Simulation summary

formula & symmetry & case & functional & work function [eV] \\
\hline
CuRuMo$_{2}$(110) surface & P4mm & 6.7 Å film & HISS & 5.0 \\
Mn$_{3}$Sr$_{4}$Ge$_{3}$O$_{15}$(11$\bar{2}$0) surface & P6$_{3}$/m & terminated by 3 O, with O beneath & r2SCAN meta-GGA & 6.2 \\
(001) NdOs$_{2}$Si$_{2}$ surface & I4/mmm & terminated by half a layer of Nd over Si & r2SCAN meta-GGA & 2.2 \\
Ho3CO2 & C2/c & (100) surface & r2SCAN meta-GGA & 3.3 \\
AlPd$_{4}$Ca(201) surface & Cmmm & - & r2SCAN meta-GGA & 4.2 \\
Nb$_{3}$Sr$_{2}$Li$_{2}$O$_{10}$(001) surface & I4/mmm & - & r2SCAN meta-GGA & 2.5 \\
Be$_{6}$B$_{2}$S(011) surface & Immm & - & r2SCAN meta-GGA & 4.4 \\
Ag3TeS3 & P21/m & (001) surface, 8.1 Å film & r2SCAN meta-GGA & 5.1 \\
Ca2InGaN2 & P4mm & (100) surface, ending in half a plane of CaGaN over CaInN & r2SCAN meta-GGA & 3.2 \\
TiSrF$_{6}$ & - & (110)-cut slab, about 9 Å thick (on the ordered crystal's own axes), with H for the outermost F & DFT (PBEsol) & 4.7 \\
NiNb$_{2}$Ge$_{2}$(001) surface & C2/m & 8.2 Å film & HSE06 hybrid DFT & 4.1 \\
ZrAuZn2 & F-43m & (110) surface, 9.1 Å film & r2SCAN meta-GGA & 4.4 \\